Simulation summary

formula	space group	theory	remark	energy relative to the P-3m1 phase [meV atom⁻¹]
rhombohedral PtAuPb$_2$	R-3m	WC	doubtful: it includes the strain energy of another functional's geometry	128.6